Computed values

[r²SCAN+rVV10] Ti3Au2ZnAl6 (P4/mmm, tetragonal): conventional cell volume = 185.0 Å³, number of formula units Z = 1
[PBE] InLiO (P4/mmm, tetragonal): conventional cell volume (3 atoms) = 41.47 Å³
[PBEsol] ScAgAu (I4mm, tetragonal): conventional cell volume (6 atoms) = 107.3 Å³
[PBEsol] Rb2PbF2Cl2 (I4/mmm, tetragonal): conventional cell volume (Z = 2) = 383.0 Å³, volume per atom = 27.36 Å³
[r2SCAN] gamma-zirconium monohydride (P42/mmc, tetragonal): conventional cell volume = 52.44 Å³, number of atoms in the cell = 4
[PBEsol] Mo2Cr3Fe (R-3m, rhombohedral): conventional cell volume (hexagonal axes) = 223.2 Å³, number of atoms in the cell = 18
[PBE] InGaAl4B2P8 (Pm, monoclinic): conventional cell volume = 302.4 Å³, number of atoms in the cell = 16
[MACE-MPA-0 (machine-learned potential)] silver iron sulfide (I-4, tetragonal): conventional cell volume = 311.6 Å³, number of atoms in the cell = 16